Simulation summary

r²SCAN run on triclinic Al1 La2 N5 W1 (space group P1̄) finished: volume per atom = 15 A^3/atom
r²SCAN run on FePd5 (space group P-62m) finished: NN Pd–Pd separation = 2.71 Å, distance between the nearest iron and palladium atoms = 2.73 Å
r2SCAN+rVV10 run on Pb2IBrF2 (space group P4mm) finished: Bader volume averaged over Pb sites = 21.8 Å³, Bader volume averaged over I sites = 40.9 Å³, Bader volume averaged over Br sites = 32.9 Å³, Bader volume averaged over F sites = 13.1 Å³
r2SCAN + SOC run on monoclinic SrTiF₆·2H₂O (space group P2₁/c) finished: energy separation of the spin-split valence bands = 0.00 meV, linear-in-k valence-band spin-splitting parameter = 0.00 eV Å, spin-splitting energy ΔE (CB) = 0.00 meV, linear spin-splitting coefficient of the conduction band = 0.00 eV Å
r2SCAN shifted to the HSE06 gap + SOC run on orthorhombic Br2 Yb1 (space group Pbcn) finished: refractive index extrapolated to infinite wavelength = 1.88, electronic part of the relative permittivity (ε_el) = 3.53, index of refraction n for 589 nm light = 1.96, long-wavelength refractive-index anisotropy = 0.047, optical birefringence at 589 nm = 0.070, energy at which direct absorption first reaches 1 per micrometre = 2.80 eV
GW (G0W0@r2SCAN) run on SrTi(PO4)2 (space group C2/c) finished: calculated E_gap = 5.5 eV; vs lab value: SrTi(PO4)2 (phase not stated): optical gap = 3.6 eV (UV absorption edge, UV-Vis absorption)
r²SCAN run on triclinic Mo1 V3 W3 (space group P1̄) finished: Bader volume averaged over V sites = 11.0 Å³, Bader volume averaged over W sites = 17.8 Å³, Bader volume averaged over Mo sites = 16.4 Å³
HSE run on orthorhombic Li1 N3 Zr2 (space group Cmcm) finished: volume per atom = 14 A^3/atom
r²SCAN run on orthorhombic Hf2 Mg3 Zr2 (space group Cmmm) finished: density = 6.29 g/cm3
r²SCAN run on monoclinic P2 Pu1 Rb1 S7 (space group P2₁/c) finished: energy above the convex hull = 0.0 meV per atom, atomisation energy per atom = 3.88 eV per atom, density = 3.61 g/cm3, ΔH_f (incl. SOC) = -1.011 eV per atom
vdW-DF3-opt1 run on hexagonal As1 P1 Rb2 Zn2 (space group P6̄m2), same cell size and shape as K₂Zn₂PAs finished: calculated E_gap = 0.7 eV
r2SCAN+rVV10 run on triclinic C₁₃H₁₂N₂O (space group P1̄) finished: incompressibility = 14 GPa
r2SCAN+rVV10 run on rhombohedral At6 Ga2 Ge1 (space group R3) finished: energy above the convex hull = 32 meV per atom, density = 6.71 g/cm3, ΔH_f (incl. SOC) = -0.199 eV per atom
HSE run on tetragonal As1 Fe1 Li1 (space group P4/nmm) finished: calculated E_gap = 0.6 eV
r²SCAN run on orthorhombic Co1 Sn2 Sr1 (space group Cmcm) finished: Bader volume averaged over Sr sites = 20.1 Å³, Bader volume averaged over Co sites = 18.2 Å³, Bader volume averaged over Sn sites = 31.2 Å³
r2SCAN+U+rVV10 run on triclinic Cl4 V1 (space group P1̄) finished: energy above the convex hull = 13 meV per atom, density = 2.29 g/cm3